crystal, symmetry, method, result
monoclinic Mn₂K₂O₃, P2₁/c, r²SCAN+U, unit-cell volume (14 atoms) 223.2 Å³
rhombohedral Y₂Ge, R3̄m, DFT-HSE06, "volume of the unit cell (hexagonal axes, Z = 3) 275.7 Å³; volume per atom 30.64 Å³"
orthorhombic In₃P₂As, Imm2, DFT-PBEsol, unit cell volume 315.3 Å³; number of atoms in the cell 12
VCr5Ge2, P-4m2, DFT-r2SCAN, unit cell volume 95.92 Å³; number of atoms in the cell 8
tetragonal Al₂YLaO₆, P4/mmm, DFT-PBEsol, unit cell volume 103.0 Å³; number of formula units Z 1; volume per atom 10.30 Å³
tetragonal W₃Ta₃N₄, P4mm, DFT-r2SCAN, conventional cell volume 116.9 Å³; number of atoms in the cell 10
cubic SrBa₃S, Pm3̄m, r²SCAN+rVV10, cell volume (Z = 1) 255.5 Å³; volume per atom 51.10 Å³
MgMo5S8, F-43m, DFT-r2SCAN, unit-cell volume 1037 Å³; number of formula units Z 4
cubic Fe₂Ca₂O₇, Fd3̄m, DFT-r2SCAN, volume of the conventional unit cell 953.9 Å³; number of atoms in the cell 88
orthorhombic Cu₂CaSiSe₄, I222, DFT-PBEsol, unit-cell volume 337.1 Å³; number of formula units Z 2
orthorhombic Al₅Ga₂Cu, Cmcm, DFT-r2SCAN, conventional cell volume (32 atoms) 521.3 Å³
GaAl3N3Bi, P3m1, DFT (LDA), cell volume V (8 atoms) 114.9 Å³
tetragonal YSc₅N₆, P4/mmm, DFT-r2SCAN, unit cell volume (Z = 1) 144.7 Å³; volume per atom 12.06 Å³
Sc2RuIn, P4/mmm, DFT-PBE, volume of the conventional unit cell (4 atoms) 78.60 Å³; volume per atom 19.65 Å³
2H-WSe₂, -, MACE-MPA-0+D3(BJ) (machine-learned potential), volume of the unit cell 123.6 Å³; number of atoms in the cell 6
monoclinic InCu₂Sr₂, C2/c, DFT-r2SCAN, conventional cell volume (20 atoms) 508.6 Å³